DFT results

We ran HSE06 with spin-orbit coupling where it matters, averaged at 300 K, over all directions on CdGa4As4S (R3m) (carriers: holes) and found that its mean hole mass in HSE06 is 0.33 mₑ.
When Y2Ni4GeAs3 (P-4m2) is calculated with r2SCAN, the field gradient Vzz (Y) is -1.72 ×10²¹ V/m², the field gradient's asymmetry (Y) is 0.75, the field gradient Vzz (Ge) is -11.3 ×10²¹ V/m², the field gradient's asymmetry (Ge) is 0.00, the quadrupole coupling size (Ge) is 53.5 MHz and the highest NQR line (Ge) is 8.91 MHz.
When the neutral phosphorus vacancy (next to 3 Al and 1 Ga) in GaAl3P2As2 (R3m) (vs. pure elements, 32 atoms/cell) is calculated with PBEsol, the formation energy is 3.81 eV.
We ran GW (G0W0@r²SCAN) on RbCr5S8 (C2/m) (+0.5% biaxial strain in the (001) plane) and found that its calculated band gap is 1.77 eV.
When a 2D slab of TlAu3O6 (C2/m) (2L) is calculated with HISS, the surface electron affinity is 4.42 eV.
We ran r²SCAN+SOC on a (110)-oriented surface of TaMo (P4mm) (9.0 Å thick) and found that its calculated band gap is 0.00 eV.
When Fe8Co2InSn (I4/mmm) is calculated with r2SCAN (remark: without LO-TO splitting), the highest zone-center phonon is 280 cm-1.
When Fr2RbInF6 (Fm-3m) is calculated with HSE06, the calculated least direct gap is 7.64 eV, the calculated band gap with spin-orbit coupling is 7.27 eV and the calculated least direct gap with spin-orbit coupling is 7.41 eV.